Calculated properties

MgTiRhGa [F-43m]
functional: r2SCAN
Fröhlich polaron constant α of conduction electrons: 0.563
conduction-band polaron binding energy: 17 meV
polaron-renormalized electron effective mass: 1.8 m_0
Fröhlich α (holes): 0.459
binding energy of the hole polaron: 13 meV
h⁺ polaron eff. mass: 1.2 m_0

Sr3SnS4 [Pmm2]
functional: r2SCAN+rVV10 and r2SCAN
Fröhlich polaron constant α of conduction electrons: 1.77
conduction-band polaron binding energy: 51 meV
polaron-renormalized electron effective mass: 0.50 m_0
Fröhlich α (holes): 1.56
binding energy of the hole polaron: 45 meV
h⁺ polaron eff. mass: 0.41 m_0

K2S3 [Cmc21]
functional: r2SCAN+rVV10 and r2SCAN
Fröhlich polaron constant α of conduction electrons: 2.35
conduction-band polaron binding energy: 56 meV
polaron-renormalized electron effective mass: 1.1 m_0
Fröhlich α (holes): 4.60
binding energy of the hole polaron: 114 meV
h⁺ polaron eff. mass: 10 m_0

Zr2ON2 [P1, #1]
functional: r2SCAN
Fröhlich polaron constant α of conduction electrons: 1.19
conduction-band polaron binding energy: 97 meV
polaron-renormalized electron effective mass: 0.88 m_0
Fröhlich α (holes): 1.80
binding energy of the hole polaron: 148 meV
effective LO phonon energy ħω_LO: 80 meV

GeSi [P-6m2, #187]
functional: r2SCAN
Fröhlich polaron constant α of conduction electrons: 0.000
conduction-band polaron binding energy: 0.009 meV
polaron-renormalized electron effective mass: 0.36 m_0
Fröhlich α (holes): 0.000
binding energy of the hole polaron: 0.008 meV
h⁺ polaron eff. mass: 0.34 m_0

KInGe2O6 [C2/c, #15]
functional: r2SCAN
Fröhlich polaron constant α of conduction electrons: 1.59
conduction-band polaron binding energy: 101 meV
polaron-renormalized electron effective mass: 0.46 m_0
effective LO phonon energy ħω_LO: 62 meV

MgCd3O4 [Cmmm]
functional: r2SCAN
Fröhlich polaron constant α of conduction electrons: 0.997
conduction-band polaron binding energy: 60 meV
polaron-renormalized electron effective mass: 0.23 m_0
effective LO phonon energy ħω_LO: 59 meV

Ba2SrTeO6 [R-3, #148]
functional: r2SCAN
Fröhlich polaron constant α of conduction electrons: 2.61
conduction-band polaron binding energy: 129 meV
polaron-renormalized electron effective mass: 0.81 m_0
Fröhlich α (holes): 7.56
effective LO phonon energy ħω_LO: 48 meV

CaZn2WN4 [Pmn21, #31]
functional: r2SCAN
Fröhlich polaron constant α of conduction electrons: 1.28
conduction-band polaron binding energy: 83 meV
polaron-renormalized electron effective mass: 1.1 m_0
Fröhlich α (holes): 1.67
binding energy of the hole polaron: 109 meV
h⁺ polaron eff. mass: 2.0 m_0

DyWO4Br [P-1, #2]
functional: r2SCAN
Fröhlich polaron constant α of conduction electrons: 4.38
conduction-band polaron binding energy: 182 meV
polaron-renormalized electron effective mass: 4.7 m_0
effective LO phonon energy ħω_LO: 39 meV